optPBE-vdW run on UCr2 [Fd-3m] finished: average DOS within approximately ±0.2 eV of the Fermi level = 1.763 states/eV per atom
HSE06 run on BiCu3Co4O12 [Im-3, #204] finished: theoretical bandgap energy = 1.74 eV
rev-vdW-DF2 run on VTa2NbC4 [R-3m], W substituting for Nb, 1 in 4 (remark: doubtful: it includes the strain energy of another functional's geometry) finished: energy of substitution = 1.40 eV
r2SCAN+SOC run on NbTi5C6 [P-3m1], -1.5% uniaxial strain along [0001] finished: average DOS within approximately ±0.4 eV of the Fermi level = 0.202 states/eV per atom, strain energy = 3.516 meV/atom, uniaxial stress σ (positive in tension) = -7.128 GPa
PBEsol run on ordered Hg0.75Cd0.25Te [P-43m, #215], temperature: 300 (remark: without scattering by electrons) finished: largest eigenvalue of the κl tensor at 300 K (Peierls–Boltzmann equation, DFT-PBEsol) = 1.28 W m⁻¹ K⁻¹, average κL at 300 K without isotope scattering (PBEsol, phonon BTE) = 1.29 W m⁻¹ K⁻¹, phonon thermal conductivity in the a direction at 300 K from the BTE with PBEsol force constants = 1.28 W m⁻¹ K⁻¹, lattice thermal conductivity along the b axis at 300 K from the Boltzmann transport equation with PBEsol = 1.28 W m⁻¹ K⁻¹, κL along the c axis at 300 K from the phonon BTE with PBEsol = 1.28 W m⁻¹ K⁻¹
r²SCAN run on SrPtSi [P2_13, #198] finished: average Bader volume of Sr = 19.4 Å3, average Bader volume of Pt = 32.6 Å3, average Bader volume of Si = 17.0 Å3
r2SCAN+U run on BeCr2O4 [Pnma, #62], at 600 K finished: grain-interior phonon thermal conductivity parallel to a at 100 nm grain size = 9.7 W m⁻¹ K⁻¹, b-axis lattice thermal conductivity of a single 100 nm grain = 13 W m⁻¹ K⁻¹, lattice thermal conductivity along the c axis within a single 100 nm grain = 12 W m⁻¹ K⁻¹
r2SCAN+rVV10 run on C16H10FNOS [P-1, #2] finished: formation energy = -0.04 eV atom⁻¹
LAK run on SrNiPdSi [P-6m2] finished: average DOS within approximately ±0.2 eV of the Fermi level = 0.525 states/eV per atom
r2SCAN with spin–orbit coupling run on rock-salt SrTe [Fm-3m] finished: intrinsic carrier concentration at 900 K = 7.3e+14 cm^-3
PBE run on antifluorite Mg2Ge [Fm-3m, #225] finished: shear modulus (isotropic average) = 42.5 GPa, E (polycrystalline average) = 99.2 GPa, ν_iso = 0.168, C11 = 108 GPa, C12 = 20.8 GPa, C13 = 20.8 GPa; vs experiment: shear modulus 46.8 GPa (Voigt average from measured stiffnesses), C11 118 GPa (single crystal, 298 K, adiabatic), C12 23 GPa
r2SCAN with spin–orbit coupling run on rock-salt SnTe [Fm-3m, #225] (remark: The undoped crystal's own electrons and holes change the coefficient by 10 μV/K or more up to 10¹⁸ per cm³ at 300 K, up to 10¹⁹ at 600 K and up to 10²⁰ at 900 K, and the second set's often at heavier doping and lower temperature too. Those values hang on the gap, and on giving electrons and holes the same relaxation time. r2SCAN usually makes a gap too narrow. HSE06 gives these bands a gap of 0.06 eV) finished: intrinsic carrier concentration at 300 K = 4.5e+17 cm^-3, intrinsic carrier concentration at 600 K = 6e+18 cm^-3, intrinsic carrier concentration at 900 K = 2.4e+19 cm^-3